Computed values

| crystal | symmetry | case | functional | result |
|---|---|---|---|---|
| ZrNiCuAl intermetallic | P-3m1, no. 164 | - | WC | cell volume per atom 15 Å³/atom |
| Cu2MnAsO6 | P1 | - | r2SCAN+U | d_NN(As–O) 1.78 angstrom; d_NN(Mn–O) 1.85 angstrom; d_NN(Cu–O) 1.95 angstrom |
| Ag3TaS4 | P-43m | W on Ta's site | r2SCAN+rVV10 with HSE06 band edges | transition level ε(+/0) measured from the VBM 1.25 eV; transition level ε(+/0) measured down from the CBM 1.53 eV; transition level ε(0/−) measured from the VBM 2.37 eV; transition level ε(0/−) measured down from the CBM 0.41 eV |
| Fr2KZrOF5 | I4mm, no. 107 | - | r2SCAN | V_zz(Zr) -10.6 ×10²¹ V/m²; electric field gradient asymmetry η at the zirconium nucleus 0.00; Zr NQCC (absolute value) 45.3 MHz; frequency of the uppermost Zr NQR line 13.6 MHz; V_zz(O) -4.48 ×10²¹ V/m²; electric field gradient asymmetry η at the oxygen nucleus 0.00 |
| calcium plutonium molybdenum nitride Ca3Pu2MoN6 | C2/m, no. 12 | - | r2SCAN | d_NN(Mo–N) 2.15 angstrom; d_NN(Pu–N) 2.34 angstrom; d_NN(Ca–N) 2.43 angstrom |
| Zr3SiO8 | I-42m | (001) surface, ending in 2 O over ZrSi and, on the other side, ending in 2 O over 2 Zr | r2SCAN | averaged surface energy E_surf 1.39 J m-2; E − E_VBM of occupied surface states 0.29 eV; average isotropic surface stress (positive = tensile) 3.4 N/m |
| potassium copper titanium selenide K2Cu2TiSe4 | C222, no. 21 | - | HSE06 | calculated energy gap 2.3 eV |
| TiCrMn2 intermetallic | P4/mmm, no. 123 | - | r2SCAN | average Bader volume of Ti 11.4 Å^3; average Bader volume of Cr 13.5 Å^3; average Bader volume of Mn 16.1 Å^3 |